Calculated properties

1. TiMo₃CN₃ [#156]: PBEsol+DMFT electronic heat capacity coefficient γ 9.856 mJ/(mol K²)